{"compound": "Cr2S3", "space_group": "R-3c", "method": "HSE06", "unit-cell volume (hexagonal axes) [Å³]": 512.1, "number of formula units Z": 6}
{"compound": "GdB6", "space_group": "Pm-3m", "method": "RPBE", "unit-cell volume [Å³]": 71.05, "number of formula units Z": 1}
{"compound": "LaSc3O6", "space_group": "R3", "method": "r2SCAN", "unit-cell volume (hexagonal axes, Z = 3) [Å³]": 383.7}
{"compound": "Al2GaP3", "space_group": "P3m1", "method": "LDA", "unit-cell volume (6 atoms) [Å³]": 119.4, "volume per atom [Å³]": 19.91}
{"compound": "LaY4Sb5", "space_group": "I4/m", "method": "PBEsol", "unit-cell volume [Å³]": 592.6, "number of formula units Z": 2, "volume per atom [Å³]": 29.63}
{"compound": "LaTiO3", "space_group": "R-3c", "method": "r2SCAN+U", "unit-cell volume (hexagonal axes, 30 atoms) [Å³]": 375.3}
{"compound": "RuMgAs", "space_group": "P-62m", "method": "optB88-vdW", "unit-cell volume [Å³]": 143.5, "number of formula units Z": 3, "volume per atom [Å³]": 15.95}
{"compound": "NpLi3O4", "space_group": "Fmmm", "method": "SevenNet-l3i5 (machine-learned potential)", "unit-cell volume (Z = 8) [Å³]": 680.0}
{"compound": "B2 MgAu", "method": "PBEsol", "unit-cell volume (Z = 1) [Å³]": 34.50}
{"compound": "Ba3PtZrSe3S3", "space_group": "Cc", "method": "r2SCAN", "unit-cell volume (44 atoms) [Å³]": 1239}
{"compound": "Rb2CaZn2Se3S", "space_group": "Cm", "method": "PBEsol", "unit-cell volume (Z = 2) [Å³]": 476.8}
{"compound": "Ti4V5", "space_group": "I4/mmm", "method": "PBEsol", "unit-cell volume (18 atoms) [Å³]": 260.1}
{"compound": "fluorite-type CoSi2", "method": "HSE06", "unit-cell volume (Z = 4) [Å³]": 148.5, "volume per atom [Å³]": 12.38}
{"compound": "AlYLa2O6", "space_group": "P3m1", "method": "r2SCAN", "unit-cell volume [Å³]": 138.2, "number of atoms in the cell": 10}
{"compound": "In4SiGeS10", "space_group": "P1", "method": "PBEsol", "unit-cell volume (16 atoms) [Å³]": 434.2}
{"compound": "TaTi2GeSi5", "space_group": "C2", "method": "r2SCAN", "unit-cell volume (Z = 2) [Å³]": 259.3}
{"compound": "PbZnP2", "space_group": "I-42d", "method": "r2SCAN", "unit-cell volume [Å³]": 381.9, "number of atoms in the cell": 16}
{"compound": "Nb5Ag3", "space_group": "Cmm2", "method": "PBEsol", "unit-cell volume (16 atoms) [Å³]": 274.4, "volume per atom [Å³]": 17.15}
{"compound": "Li2CoPO4F", "space_group": "Pnma", "method": "r2SCAN+U+rVV10", "unit-cell volume [Å³]": 712.1, "number of atoms in the cell": 72, "volume per atom [Å³]": 9.890}
{"compound": "rutile SnO2", "space_group": "P4_2/mnm", "method": "AM05", "unit-cell volume (Z = 2) [Å³]": 73.96}
{"compound": "Zn2Cd4S3Te3", "space_group": "Cm", "method": "HSE06", "unit-cell volume [Å³]": 671.1, "number of formula units Z": 2}
{"compound": "GaIn2Sb3", "space_group": "I-4m2", "method": "PET-OMat-S+D3(BJ) (machine-learned potential)", "unit-cell volume [Å³]": 394.7, "number of formula units Z": 2}
{"compound": "WN", "space_group": "P6_3mc", "method": "r2SCAN", "unit-cell volume (4 atoms) [Å³]": 46.72}
{"compound": "CsCl-type MoTa", "method": "SevenNet-l3i5 (machine-learned potential)", "unit-cell volume [Å³]": 33.85, "number of atoms in the cell": 2}